Calculated properties

At the r2SCAN meta-GGA level, Ni2Ti2Sb [P4/mbm] shows a Drude plasma energy ħΩ_p of 2.85 eV, a v_F,rms of 3.22 ×10⁵ m/s, a ρ_0 × λ of 20.8 ×10⁻¹⁶ Ω m², a minimum unscreened plasma frequency of 2.06 eV, a largest principal plasma frequency of 3.98 eV and a product of resistivity and electron mean free path along the most favourable axis of 11.4 ×10⁻¹⁶ Ω m². According to r2SCAN meta-GGA, B2 RuYb has a Drude plasma energy ħΩ_p of 6.43 eV, a v_F,rms of 4.41 ×10⁵ m/s and a ρ_0 × λ of 6.94 ×10⁻¹⁶ Ω m². At the r2SCAN meta-GGA level, SnIrRhZr [I-4m2] shows a Drude plasma energy ħΩ_p of 2.08 eV, a v_F,rms of 4.19 ×10⁵ m/s, a ρ_0 × λ of 54.1 ×10⁻¹⁶ Ω m², a minimum unscreened plasma frequency of 1.48 eV, a largest principal plasma frequency of 2.93 eV and a product of resistivity and electron mean free path along the most favourable axis of 32.4 ×10⁻¹⁶ Ω m². At the r2SCAN+U level, V6O13 [Cm] shows a Drude plasma energy ħΩ_p of 1.28 eV, a v_F,rms of 3.61 ×10⁵ m/s, a ρ_0 × λ of 111 ×10⁻¹⁶ Ω m², a minimum unscreened plasma frequency of 0.11 eV, a largest principal plasma frequency of 2.17 eV and a product of resistivity and electron mean free path along the most favourable axis of 39.2 ×10⁻¹⁶ Ω m². At the r2SCAN meta-GGA level, HfPa8S17 [C2/m] shows a Drude plasma energy ħΩ_p of 0.63 eV, a v_F,rms of 0.85 ×10⁵ m/s, a ρ_0 × λ of 111 ×10⁻¹⁶ Ω m², a minimum unscreened plasma frequency of 0.54 eV, a largest principal plasma frequency of 0.76 eV and a product of resistivity and electron mean free path along the most favourable axis of 77.2 ×10⁻¹⁶ Ω m². At the r2SCAN meta-GGA level, Mn5AuS8 [F-43m] shows a Drude plasma energy ħΩ_p of 2.01 eV, a v_F,rms of 2.47 ×10⁵ m/s, a ρ_0 × λ of 34.5 ×10⁻¹⁶ Ω m² and a transport spin polarization P_t of 100 %. According to r2SCAN meta-GGA, AlPd3Mn [Cmcm] has a Drude plasma energy ħΩ_p of 3.97 eV, a v_F,rms of 4.72 ×10⁵ m/s, a ρ_0 × λ of 15.8 ×10⁻¹⁶ Ω m², a minimum unscreened plasma frequency of 3.29 eV, a largest principal plasma frequency of 4.70 eV and a product of resistivity and electron mean free path along the most favourable axis of 11.6 ×10⁻¹⁶ Ω m². At the r2SCAN meta-GGA level, Mn8ZrSc3 [P1] shows a Drude plasma energy ħΩ_p of 1.88 eV, a v_F,rms of 1.68 ×10⁵ m/s, a ρ_0 × λ of 25.3 ×10⁻¹⁶ Ω m², a minimum unscreened plasma frequency of 1.47 eV, a largest principal plasma frequency of 2.24 eV and a product of resistivity and electron mean free path along the most favourable axis of 18.8 ×10⁻¹⁶ Ω m². According to r2SCAN+rVV10, AuLaSbS [R-3m] has a Drude plasma energy ħΩ_p of 2.42 eV, a v_F,rms of 4.86 ×10⁵ m/s, a ρ_0 × λ of 45.1 ×10⁻¹⁶ Ω m², a minimum unscreened plasma frequency of 0.76 eV, a largest principal plasma frequency of 2.92 eV and a product of resistivity and electron mean free path along the most favourable axis of 31.6 ×10⁻¹⁶ Ω m². At the r2SCAN meta-GGA level, Zn3Ni4Ta2 [P-3m1] shows a Drude plasma energy ħΩ_p of 3.56 eV, a v_F,rms of 3.10 ×10⁵ m/s, a ρ_0 × λ of 13.1 ×10⁻¹⁶ Ω m², a minimum unscreened plasma frequency of 3.50 eV, a largest principal plasma frequency of 3.68 eV and a product of resistivity and electron mean free path along the most favourable axis of 12.5 ×10⁻¹⁶ Ω m². At the r2SCAN meta-GGA level, AlYb2PbF9 [P-1] shows a Drude plasma energy ħΩ_p of 0.28 eV, a v_F,rms of 0.16 ×10⁵ m/s, a ρ_0 × λ of 179 ×10⁻¹⁶ Ω m², a minimum unscreened plasma frequency of 0.04 eV, a largest principal plasma frequency of 0.40 eV and a product of resistivity and electron mean free path along the most favourable axis of 113 ×10⁻¹⁶ Ω m². At the r2SCAN meta-GGA level, Ag2Sr2Ge [C2/m] shows a Drude plasma energy ħΩ_p of 2.12 eV, a v_F,rms of 3.05 ×10⁵ m/s, a ρ_0 × λ of 39.1 ×10⁻¹⁶ Ω m², a minimum unscreened plasma frequency of 1.04 eV, a largest principal plasma frequency of 2.78 eV and a product of resistivity and electron mean free path along the most favourable axis of 25.4 ×10⁻¹⁶ Ω m². According to r2SCAN meta-GGA, MoTi2Ge2 [P4/mbm] has a Drude plasma energy ħΩ_p of 2.20 eV, a v_F,rms of 2.99 ×10⁵ m/s, a ρ_0 × λ of 32.1 ×10⁻¹⁶ Ω m², a minimum unscreened plasma frequency of 2.18 eV, a largest principal plasma frequency of 2.22 eV and a product of resistivity and electron mean free path along the most favourable axis of 30.3 ×10⁻¹⁶ Ω m². At the r2SCAN meta-GGA level, ZnAu5Sc6 [Cmmm] shows a Drude plasma energy ħΩ_p of 3.56 eV, a v_F,rms of 3.90 ×10⁵ m/s, a ρ_0 × λ of 16.3 ×10⁻¹⁶ Ω m², a minimum unscreened plasma frequency of 3.17 eV, a largest principal plasma frequency of 4.14 eV and a product of resistivity and electron mean free path along the most favourable axis of 13.1 ×10⁻¹⁶ Ω m². At the r2SCAN meta-GGA level, GaZnPd2Ca2 [Ibam] shows a Drude plasma energy ħΩ_p of 4.32 eV, a v_F,rms of 5.57 ×10⁵ m/s, a ρ_0 × λ of 16.5 ×10⁻¹⁶ Ω m², a minimum unscreened plasma frequency of 2.30 eV, a largest principal plasma frequency of 5.05 eV and a product of resistivity and electron mean free path along the most favourable axis of 12.4 ×10⁻¹⁶ Ω m². At the r2SCAN meta-GGA level, La2AuIn2 [C2/m] shows a Drude plasma energy ħΩ_p of 2.35 eV, a v_F,rms of 2.85 ×10⁵ m/s, a ρ_0 × λ of 27.8 ×10⁻¹⁶ Ω m², a minimum unscreened plasma frequency of 1.70 eV, a largest principal plasma frequency of 2.99 eV and a product of resistivity and electron mean free path along the most favourable axis of 19.0 ×10⁻¹⁶ Ω m². According to r2SCAN meta-GGA, La3Pd7As4 [C2/m] has a Drude plasma energy ħΩ_p of 2.35 eV, a v_F,rms of 3.70 ×10⁵ m/s, a ρ_0 × λ of 36.9 ×10⁻¹⁶ Ω m², a minimum unscreened plasma frequency of 1.52 eV, a largest principal plasma frequency of 3.02 eV and a product of resistivity and electron mean free path along the most favourable axis of 24.0 ×10⁻¹⁶ Ω m². According to r2SCAN meta-GGA, Cu4Ho3Ge4 [Immm] has a Drude plasma energy ħΩ_p of 3.22 eV, a v_F,rms of 6.16 ×10⁵ m/s, a ρ_0 × λ of 30.8 ×10⁻¹⁶ Ω m², a minimum unscreened plasma frequency of 2.55 eV, a largest principal plasma frequency of 3.94 eV and a product of resistivity and electron mean free path along the most favourable axis of 22.2 ×10⁻¹⁶ Ω m². At the r2SCAN meta-GGA level, Ni5Ge3 [C2/c] shows a Drude plasma energy ħΩ_p of 3.40 eV, a v_F,rms of 3.08 ×10⁵ m/s, a ρ_0 × λ of 14.4 ×10⁻¹⁶ Ω m², a minimum unscreened plasma frequency of 3.12 eV, a largest principal plasma frequency of 3.57 eV and a product of resistivity and electron mean free path along the most favourable axis of 13.1 ×10⁻¹⁶ Ω m². According to r2SCAN meta-GGA, NbTi3B4 [Amm2] has a Drude plasma energy ħΩ_p of 4.45 eV, a v_F,rms of 4.31 ×10⁵ m/s, a ρ_0 × λ of 11.0 ×10⁻¹⁶ Ω m², a minimum unscreened plasma frequency of 3.43 eV, a largest principal plasma frequency of 5.92 eV and a product of resistivity and electron mean free path along the most favourable axis of 6.24 ×10⁻¹⁶ Ω m². According to r2SCAN meta-GGA, Pd3S2 [R32] has a Drude plasma energy ħΩ_p of 3.21 eV, a v_F,rms of 4.37 ×10⁵ m/s, a ρ_0 × λ of 22.2 ×10⁻¹⁶ Ω m², a minimum unscreened plasma frequency of 3.14 eV, a largest principal plasma frequency of 3.33 eV and a product of resistivity and electron mean free path along the most favourable axis of 21.4 ×10⁻¹⁶ Ω m². At the r2SCAN meta-GGA level, Mg5PdAl [P4/mmm] shows a Drude plasma energy ħΩ_p of 6.13 eV, a v_F,rms of 9.51 ×10⁵ m/s, a ρ_0 × λ of 13.0 ×10⁻¹⁶ Ω m², a minimum unscreened plasma frequency of 5.74 eV, a largest principal plasma frequency of 6.32 eV and a product of resistivity and electron mean free path along the most favourable axis of 12.3 ×10⁻¹⁶ Ω m². At the r2SCAN+rVV10 level, PtTa2Te6 [C2/m] shows a Drude plasma energy ħΩ_p of 2.35 eV, a v_F,rms of 3.35 ×10⁵ m/s, a ρ_0 × λ of 32.8 ×10⁻¹⁶ Ω m², a minimum unscreened plasma frequency of 1.20 eV, a largest principal plasma frequency of 3.13 eV and a product of resistivity and electron mean free path along the most favourable axis of 19.7 ×10⁻¹⁶ Ω m². At the r2SCAN meta-GGA level, Ga5MnTi [P4/mmm] shows a Drude plasma energy ħΩ_p of 4.01 eV, a v_F,rms of 5.01 ×10⁵ m/s, a ρ_0 × λ of 16.7 ×10⁻¹⁶ Ω m², a minimum unscreened plasma frequency of 2.67 eV, a largest principal plasma frequency of 4.54 eV and a product of resistivity and electron mean free path along the most favourable axis of 13.6 ×10⁻¹⁶ Ω m². According to r2SCAN meta-GGA, Zn4PdBa2Si3 [P-4m2] has a Drude plasma energy ħΩ_p of 3.40 eV, a v_F,rms of 6.09 ×10⁵ m/s, a ρ_0 × λ of 28.7 ×10⁻¹⁶ Ω m², a minimum unscreened plasma frequency of 1.64 eV, a largest principal plasma frequency of 3.99 eV and a product of resistivity and electron mean free path along the most favourable axis of 21.5 ×10⁻¹⁶ Ω m². According to r2SCAN meta-GGA, Ir3MgLa2P4 [P-4m2] has a Drude plasma energy ħΩ_p of 4.02 eV, a v_F,rms of 5.74 ×10⁵ m/s, a ρ_0 × λ of 18.2 ×10⁻¹⁶ Ω m², a minimum unscreened plasma frequency of 2.68 eV, a largest principal plasma frequency of 4.54 eV and a product of resistivity and electron mean free path along the most favourable axis of 14.5 ×10⁻¹⁶ Ω m². According to r2SCAN meta-GGA, AuPt2Mg3Sc3 [P-62m] has a Drude plasma energy ħΩ_p of 3.48 eV, a v_F,rms of 3.17 ×10⁵ m/s, a ρ_0 × λ of 15.5 ×10⁻¹⁶ Ω m², a minimum unscreened plasma frequency of 2.63 eV, a largest principal plasma frequency of 4.74 eV and a product of resistivity and electron mean free path along the most favourable axis of 8.32 ×10⁻¹⁶ Ω m². At the r2SCAN meta-GGA level, GaV4GeN2 [P-6m2] shows a Drude plasma energy ħΩ_p of 3.89 eV, a v_F,rms of 3.73 ×10⁵ m/s, a ρ_0 × λ of 12.9 ×10⁻¹⁶ Ω m², a minimum unscreened plasma frequency of 2.68 eV, a largest principal plasma frequency of 4.38 eV and a product of resistivity and electron mean free path along the most favourable axis of 9.79 ×10⁻¹⁶ Ω m². At the r2SCAN meta-GGA level, Pd7P3 [R-3] shows a Drude plasma energy ħΩ_p of 2.92 eV, a v_F,rms of 3.70 ×10⁵ m/s, a ρ_0 × λ of 23.1 ×10⁻¹⁶ Ω m², a minimum unscreened plasma frequency of 2.87 eV, a largest principal plasma frequency of 3.01 eV and a product of resistivity and electron mean free path along the most favourable axis of 21.8 ×10⁻¹⁶ Ω m². At the r2SCAN meta-GGA level, CuPt9Ta2 [P4/mmm] shows a Drude plasma energy ħΩ_p of 2.77 eV, a v_F,rms of 3.14 ×10⁵ m/s, a ρ_0 × λ of 23.0 ×10⁻¹⁶ Ω m², a minimum unscreened plasma frequency of 2.66 eV, a largest principal plasma frequency of 2.83 eV and a product of resistivity and electron mean free path along the most favourable axis of 22.4 ×10⁻¹⁶ Ω m². At the r2SCAN meta-GGA level, Rh3Ni3Mn2 [Pmmm] shows a Drude plasma energy ħΩ_p of 3.66 eV, a v_F,rms of 2.72 ×10⁵ m/s, a ρ_0 × λ of 11.4 ×10⁻¹⁶ Ω m², a minimum unscreened plasma frequency of 1.79 eV, a largest principal plasma frequency of 4.40 eV and a product of resistivity and electron mean free path along the most favourable axis of 7.98 ×10⁻¹⁶ Ω m². At the r2SCAN+rVV10 level, Sr2GaSnBi [Pmmn] shows a Drude plasma energy ħΩ_p of 1.61 eV, a v_F,rms of 4.08 ×10⁵ m/s, a ρ_0 × λ of 83.2 ×10⁻¹⁶ Ω m², a minimum unscreened plasma frequency of 0.82 eV, a largest principal plasma frequency of 2.12 eV and a product of resistivity and electron mean free path along the most favourable axis of 52.8 ×10⁻¹⁶ Ω m².